Computed values

According to HSE, As4 Ge1 Mg2 Si1 in I-4 has a unit cell volume of 385.0 Å³ and a number of formula units Z of 2. According to HSE, Mg1 S3 Te1 Zn3 in P3m1 has a unit-cell volume (8 atoms) of 182.5 Å³. At the optB86b-vdW level, KTlCl4 in I41/a shows a cell volume V (Z = 4) of 722.2 Å³. According to r²SCAN, As1 Ge1 Te2 U2 in P4₂/mmc has a unit cell volume of 310.2 Å³ and a number of formula units Z of 2. According to r²SCAN, As8 Cd3 Hg1 in C222 has a volume of the conventional unit cell of 614.1 Å³, a number of formula units Z of 2 and a volume per atom of 25.59 Å³. According to DFT-LDA, Ga1 I4 Na1 Rb2 in P2/m has a cell volume V (8 atoms) of 301.7 Å³. According to OFR2, Cd2 K2 S1 Se1 Te1 in Cm has a cell volume V (14 atoms) of 426.8 Å³. At the GGA-PBEsol level, Ca1 O6 Sr1 Ti2 in P4/mmm shows a volume of the conventional unit cell (10 atoms) of 116.3 Å³ and a volume per atom of 11.63 Å³.